## orthorhombic Ga5NP4 [Imm2, No. 44]
PET-MAD-S 1.6 (machine-learned potential) results
volume of the conventional unit cell: 363.4 Å³
number of formula units Z: 2

## orthorhombic CaLaCuSi3 [Fmmm, No. 69]
r²SCAN results
volume of the conventional unit cell: 999.8 Å³
number of formula units Z: 8
volume per atom: 20.83 Å³

## Bi2Ti2O7 [P21]
r²SCAN results
volume of the conventional unit cell: 563.6 Å³
number of atoms in the cell: 44
volume per atom: 12.81 Å³

## orthorhombic Pb7C [Amm2, No. 38]
PW91 results
volume of the conventional unit cell (Z = 2): 544.8 Å³
volume per atom: 34.05 Å³

## trigonal AuAg2Sb [P3m1, No. 156]
PBEsol results
volume of the conventional unit cell (Z = 1): 76.70 Å³
volume per atom: 19.18 Å³

## monoclinic BaZnMoF7 [P21/c, No. 14]
r²SCAN results
volume of the conventional unit cell: 553.6 Å³
number of formula units Z: 4
volume per atom: 13.84 Å³

## monoclinic Sn3SiS4Se4 [P2/m, No. 10]
r2SCAN+D3(BJ) results
volume of the conventional unit cell: 284.4 Å³
number of formula units Z: 1

## orthorhombic HfTa4B6 [Cmmm, No. 65]
r²SCAN results
volume of the conventional unit cell: 238.5 Å³
number of atoms in the cell: 22

## tetragonal Ti4RuCu3 [P4mm, No. 99]
PBEsol results
volume of the conventional unit cell (8 atoms): 112.1 Å³

## CuPt-ordered InGaAs2 [R3m]
r²SCAN results
volume of the conventional unit cell (hexagonal axes, 12 atoms): 307.3 Å³

## orthorhombic molybdenum diphosphide [Cmc21, No. 36]
HSE06 results
volume of the conventional unit cell: 172.7 Å³
number of formula units Z: 4
volume per atom: 14.39 Å³

## LiGa [Fd-3m]
PBEsol results
remark: doubtful
volume of the conventional unit cell: 239.2 Å³
number of atoms in the cell: 16
volume per atom: 14.95 Å³

## rhombohedral ScLa2InO6 [R3, No. 146]
MACE-MPA-0 (machine-learned potential) results
volume of the conventional unit cell (hexagonal axes): 428.1 Å³
number of formula units Z: 3
volume per atom: 14.27 Å³

## chalcopyrite copper thiogallate [I-42d, No. 122]
HSE06 results
volume of the conventional unit cell: 303.2 Å³
number of atoms in the cell: 16

## orthorhombic Mn4AlSi3 [Cmcm, No. 63]
r²SCAN results
volume of the conventional unit cell: 402.2 Å³
number of formula units Z: 4

## orthorhombic LiLaTh2N4 [Cmcm, No. 63]
r²SCAN results
volume of the conventional unit cell (Z = 4): 515.2 Å³

## orthorhombic Co4RuWSi4 [Cmmm, No. 65]
r2SCAN+rVV10 results
volume of the conventional unit cell (Z = 2): 241.4 Å³

## tetragonal MnGaAs2 [I-42d, No. 122]
r²SCAN results
volume of the conventional unit cell: 369.6 Å³
number of formula units Z: 4

## TaPt2 [I4/mmm]
HSE06 results
volume of the conventional unit cell (6 atoms): 96.29 Å³

## trigonal indium(II) sulfide [P-3m1, No. 164]
r2SCAN+rVV10 results
volume of the conventional unit cell: 105.3 Å³
number of formula units Z: 2

## orthorhombic TiGeO4 [Cmmm, No. 65]
HSE06 results
volume of the conventional unit cell: 117.7 Å³
number of atoms in the cell: 12

## Ca4Bi2O [I4/mmm]
LDA results
volume of the conventional unit cell (Z = 2): 348.1 Å³
volume per atom: 24.86 Å³

## TaNbW2As8 [Cm]
PET-MAD-S 1.6 (machine-learned potential) results
volume of the conventional unit cell (24 atoms): 425.1 Å³
volume per atom: 17.71 Å³

## tetragonal TaPd [P4/nmm, No. 129]
r²SCAN results
volume of the conventional unit cell (4 atoms): 65.56 Å³

## hafnium zirconate [Pc, No. 7]
PBE results
volume of the conventional unit cell: 137.5 Å³
number of atoms in the cell: 12

## TlHSe [P-1]
rVV10 results
volume of the conventional unit cell: 157.8 Å³
number of formula units Z: 2

## trigonal Cu2Ga2S3Te [P3m1, No. 156]
LDA results
volume of the conventional unit cell (8 atoms): 158.2 Å³

## Ba2La2NiAs4 [P-6m2]
r²SCAN results
volume of the conventional unit cell: 268.4 Å³
number of atoms in the cell: 9

## monoclinic TiMnAu6 [C2/m, No. 12]
HSE06 results
volume of the conventional unit cell (16 atoms): 274.5 Å³
volume per atom: 17.15 Å³

## tetragonal Co15Ge2Si3 [I4/mmm, No. 139]
r²SCAN results
volume of the conventional unit cell: 436.4 Å³
number of atoms in the cell: 40

## Ge3InO [Cmcm]
PBEsol results
volume of the conventional unit cell (20 atoms): 358.9 Å³

## trigonal Zn6P3IBr2 [P31m, No. 157]
PBEsol results
volume of the conventional unit cell: 288.4 Å³
number of atoms in the cell: 12
volume per atom: 24.03 Å³